Simulation summary

Compound  Symmetry  Theory  Result
Sr2TaNbO7  Amm2  SevenNet-l3i5 (machine-learned potential)  volume of the conventional unit cell 638.8 Å³; number of formula units Z 4; volume per atom 14.52 Å³
InGa3Se3S  P3m1  PET-OMat-S+D3(BJ) (machine-learned potential)  conventional cell volume 200.0 Å³; number of atoms in the cell 8
Pt5CoSi2Ge  Amm2  PET-OMat-S (machine-learned potential)  unit cell volume 264.4 Å³; number of formula units Z 2; volume per atom 14.69 Å³
ScCrFe2C  P4/mmm  PET-OMat-S (machine-learned potential)  cell volume V 58.60 Å³; number of atoms in the cell 5
LaBiCo2O6  P4mm  r2SCAN+U  cell volume V (Z = 1) 131.7 Å³; volume per atom 13.17 Å³
KBa4C12H8  P3m1  r2SCAN+rVV10  unit cell volume 333.5 Å³; number of atoms in the cell 25
TiNbTaAl5  P4/mmm  PET-MAD-S 1.6 (machine-learned potential)  unit cell volume (8 atoms) 131.0 Å³
TiTaC2  Pmmn  r²SCAN  cell volume V 85.20 Å³; number of formula units Z 2
RbLaAs  Imm2  PET-OMat-S (machine-learned potential)  volume of the unit cell (Z = 4) 411.0 Å³
Cs3ScSiS5  C2/m  HSE  unit-cell volume (40 atoms) 1506 Å³
Cu2MoO4  P4/nbm  r2SCAN+U  unit cell volume (14 atoms) 187.2 Å³; volume per atom 13.37 Å³
Ag2SnCl6  R-3  r2SCAN+D3(BJ)  unit cell volume (hexagonal axes) 648.0 Å³; number of atoms in the cell 27